Simulation summary

Compound & Space group & Method & Absorption cross section per unit volume of a small sphere in water from 400 to 700 nm [μm²/μm³] & Absorption cross section per unit volume of a small sphere in water from 700 to 1350 nm [μm²/μm³] \\
\hline
Nb5Ga4 & P63/mcm, No. 193 & r²SCAN & 13 & 4.0 \\
InGaSn4 & Immm, No. 71 & r²SCAN & 4.9 & 1.3 \\
SrRh6SiBi3 & P-6m2, No. 187 & r²SCAN & 15 & 4.6 \\
Y4CN & Imma, No. 74 & r²SCAN & 22 & 10 \\
CaSnP & P4/nmm & r2SCAN+rVV10 & 19 & 11 \\
Hf2ZrInN & P4/mmm, No. 123 & r²SCAN & 10 & 6.1 \\
V5Co & Cmmm, No. 65 & r²SCAN & 10 & 3.8 \\
Zr4SiN2 & Cmcm & r²SCAN & 17 & 5.2 \\